ThPa3O8 (space group R-3m)
functional: r2SCAN
CIELAB lightness L*: 31
a* value: 9
CIELAB yellow-blue coordinate b*: -8
chroma C*: 12

Ag2CdSiSe3S (space group Cm), F on S's site
functional: HSE06
(+1/-1) charge transition level above the VBM: 1.19 eV
(+1/-1) charge transition level below the CBM: 0.33 eV

Sc2CO (space group C2/c)
functional: r2SCAN
shear modulus: 137 GPa
Young's modulus (Y): 325 GPa
Poisson's ratio: 0.19
mass per unit volume: 4.10 g/cm3
K: 175 GPa
universal anisotropy index A^U: 0.05

BaRh2Sn3 (space group Cmcm)
functional: r2SCAN
CIELAB lightness L*: 73
a* value: 2
CIELAB yellow-blue coordinate b*: -2
chroma C*: 2

P3Cl14Br (space group I4/m), uniaxial strain ε = -3% along [110]
functional: PBEsol
strain energy Es: 0.484 meV per atom
axial stress under uniaxial loading (tensile positive): -0.160 GPa

cuprite (dicopper oxide), H–Cl defect pair (H_i–Cl_O)
functional: HSE06
remark: the host may rearrange around Cl_O(-1); the host may rearrange around H_i(-1)
pair binding energy (positive = bound) for EF at the CBM: 0.72 eV

CoVBr6 (space group C2/m)
functional: r2SCAN+U+rVV10
average atomic basin volume of cobalt from Bader analysis: 11.1 Å3
average atomic basin volume of vanadium from Bader analysis: 9.2 Å3
average atomic basin volume of bromine from Bader analysis: 33.4 Å3

Ta2Se3S (space group P-1)
functional: HSE06
calculated Eg^SOC: 0.00 eV

TiPdSb (space group Pnma)
functional: r2SCAN
density of states at the Fermi level: 0.39 per eV per atom

BaNi3V2O8(OH)2 (space group R-3m)
functional: r2SCAN+U
shear modulus: 40.9 GPa
Young's modulus (Y): 108 GPa
Poisson's ratio: 0.32
mass per unit volume: 4.60 g/cm3
K: 102 GPa
universal anisotropy index A^U: 0.37

SrGaSnH (space group P3m1)
functional: r2SCAN
distance to the convex hull: 0.0 meV per atom
cohesive energy (E_coh): 3.11 eV per atom
mass per unit volume: 5.20 g/cm3
heat of formation with spin-orbit effects included: -0.558 eV per atom

C6H4ClN3O5 (space group P21/c)
functional: r2SCAN+rVV10
distance to the convex hull: 621 meV per atom
cohesive energy (E_coh): 4.66 eV per atom
mass per unit volume: 1.84 g/cm3

NpNi4Hg (space group F-43m)
functional: r2SCAN
total magnetic moment per atom: 0.00 μ_B/atom

KTaO3/SrZr0.75Ge0.25O3 on SrZr0.75Ge0.25O3(001)
functional: a dielectric-dependent hybrid + SOC
band offset VBM(KTaO3) − VBM(SrZr0.75Ge0.25O3): 0.145 eV
calculated Eg(KTaO3): 3.682 eV
calculated Eg(SrZr0.75Ge0.25O3): 5.997 eV

TbS (space group Fm-3m)
functional: r2SCAN
average Bader charge of Tb: 1.64 e
average Bader charge of S: -1.64 e

HgBeSe2 (space group I-42d)
functional: r2SCAN+rVV10
calculated direct band gap: 1.38 eV